DFT results

At the r2SCAN level, KGe (potassium germanide) [I41/acd, no. 142] shows a slope of Eg versus pressure of 98.5 meV/GPa, a computed hydrostatic deformation potential of the gap (dE_g/dlnV) of -1.73 eV, a computed volume deformation potential of the minimum direct band gap of -1.96 eV and a bulk modulus of elasticity of 17.5 GPa.